r²SCAN run on barium perrhenate in I-4 finished: net moment per formula unit = 0.00 μB